SnWO4 (Pnna) by derived from HSE06, and from the study of self-trapping (r2SCAN, with the carrier's self-interaction removed), with any spin-orbit correction -> calculated band gap, with any spin-orbit shift, less the depth of the self-trapped electron's level 0.94 eV